formula	space group	method	result
K3Mg2Mn4Zn6P9	C2/m	r²SCAN	unit cell volume 989.8 Å³; number of atoms in the cell 48
K3TlO2	P-4m2	r²SCAN	unit cell volume 133.0 Å³; number of atoms in the cell 6; volume per atom 22.17 Å³
Hf2Pt9Ga	P4/mmm	r²SCAN	unit cell volume 188.5 Å³; number of formula units Z 1
KSb	P21/c	r²SCAN	unit cell volume (16 atoms) 617.3 Å³; volume per atom 38.58 Å³
Li2SiS3	Cc	PBEsol	unit cell volume (24 atoms) 458.8 Å³
LiZrRuAs	F-43m	LDA	unit cell volume (16 atoms) 228.8 Å³
Ruddlesden-Popper SrLa2Al2O7	I4/mmm	PBEsol	unit cell volume 285.6 Å³; number of atoms in the cell 24
MgHgZn2O4	I-42m	PBEsol	unit cell volume 208.3 Å³; number of formula units Z 2
Pb3Si3N8	P-6	r²SCAN	unit cell volume (14 atoms) 193.2 Å³; volume per atom 13.80 Å³
Ta2FeCo3	R-3m	r²SCAN	unit cell volume (hexagonal axes) 235.1 Å³; number of atoms in the cell 18
NaBa3Ru2O9	P63/mmc	r²SCAN	unit cell volume (Z = 2) 432.0 Å³
PtPd3Ni4	I4/mmm	PBEsol	unit cell volume (16 atoms) 202.7 Å³; volume per atom 12.67 Å³
Cd2HgS2Se	Imm2	Stillinger-Weber (force field)	unit cell volume (Z = 2) 310.4 Å³
cubic GaN	-	SCAN	unit cell volume (Z = 4) 90.96 Å³
GeSi9C2	P3m1	GFN1-xTB (tight binding)	unit cell volume 224.2 Å³; number of formula units Z 1
HfSiO4	Cmmm	PBEsol+U	unit cell volume (Z = 2) 121.9 Å³
BaGeO3	P-1	r²SCAN	unit cell volume (60 atoms) 1024 Å³; volume per atom 17.06 Å³
L12 YAl3	-	r²SCAN	unit cell volume (4 atoms) 76.52 Å³; volume per atom 19.13 Å³
In2Ga3AlNP5	Cm	r²SCAN0	unit cell volume 479.2 Å³; number of formula units Z 2
W2B	I4/mcm	r²SCAN	unit cell volume (Z = 4) 147.1 Å³
LaLiIn	P63/mmc	PET-MAD-S 1.6 (machine-learned potential)	unit cell volume 157.2 Å³; number of atoms in the cell 6
rock-salt KCl	Fm-3m	LDA	unit cell volume (8 atoms) 223.5 Å³; volume per atom 27.94 Å³
Co3InSn2	P6/mmm	r²SCAN	unit cell volume (6 atoms) 103.0 Å³; volume per atom 17.17 Å³
ordered Sn0.5Ge0.5S0.25Te0.25Se0.5	Pm	rVV10	unit cell volume (8 atoms) 220.7 Å³; volume per atom 27.59 Å³